When O on As's site in MgZnSn2As4 (space group I-4) is calculated with r2SCAN+rVV10 with HSE06 band edges (remark: further charges may be stable), the FWHM at 300 K of the luminescence from hole capture by a centre of charge -1 is 0.27 eV.
We ran r2SCAN+rVV10 on KHg2O2I (space group P6222) (at 300 K) and found that its κ-weighted median phonon group velocity for transport along the least conductive direction is 1.1 km s⁻¹ and its κ-weighted median phonon lifetime for transport along the least conductive direction is 5.4 ps.
We ran r2SCAN meta-GGA on Al2PtPdEu (space group P4/nmm) and found that its ρλ figure of merit along the worst transport axis is 25.7 ×10⁻¹⁶ Ω m².
We ran r2SCAN meta-GGA on Cu4Au3Al (space group P4/mmm) and found that its ρλ figure of merit along the worst transport axis is 13.6 ×10⁻¹⁶ Ω m².